{"formula": "hexagonal vanadium zinc boride (V2ZnB2)", "sg": "P-6m2", "xc": "GGA-PBE", "shear modulus G [GPa]": 115, "Young's modulus [GPa]": 279}